DFT results

tetragonal Cd2SiS4 in I-4, tetragonal was studied in r2SCAN meta-GGA, where its volume of the unit cell equals 325.5 Å³ and its number of atoms in the cell equals 14.

hexagonal SrZn5 in P6/mmm, hexagonal was studied in vdW-DF2, where its volume of the unit cell equals 130.4 Å³ and its number of formula units Z equals 1.

Within DFT (PBEsol), orthorhombic Mg3CuZn2CdSi2 in Amm2, orthorhombic is found to have a volume of the unit cell of 305.6 Å³ and a number of formula units Z of 2.

Pb3Cl3I2Br in R3 was studied in DFT-LDA, where its volume of the unit cell (hexagonal axes, Z = 3) equals 886.3 Å³ and its volume per atom equals 32.83 Å³.

Within HSE06+D3, orthorhombic ScAlO2Cl2 in Pmm2, orthorhombic is found to have a volume of the unit cell of 102.0 Å³ and a number of atoms in the cell of 6.

Within PET-OMat-S (machine-learned potential), MnCo4MgAl2 in Pmmm is found to have a volume of the unit cell (Z = 1) of 95.64 Å³ and a volume per atom of 11.95 Å³.

Within DFT (PBEsol), LiScVS4 in P2/m is found to have a volume of the unit cell (Z = 1) of 123.3 Å³.

Within r2SCAN meta-GGA, orthorhombic CsClF2 in Pnnm, orthorhombic (remark: doubtful: it relaxed to a cell whose proportions differ from the given one's by over 8%) is found to have a volume of the unit cell (8 atoms) of 211.1 Å³.

orthorhombic Y6Ni2Ag in Immm, orthorhombic was studied in r2SCAN meta-GGA, where its volume of the unit cell equals 896.4 Å³ and its number of atoms in the cell equals 36.

Within AM05, tetragonal Pd7Pb in I4/mmm, tetragonal is found to have a volume of the unit cell of 246.3 Å³, a number of formula units Z of 2 and a volume per atom of 15.39 Å³.

Within DFT (PBEsol), trigonal LaGaN2 in P3121, trigonal is found to have a volume of the unit cell (12 atoms) of 179.1 Å³.

orthorhombic Ge2SnTiO6 in Pmm2, orthorhombic was studied in SevenNet-l3i5 (machine-learned potential), where its volume of the unit cell (10 atoms) equals 142.3 Å³.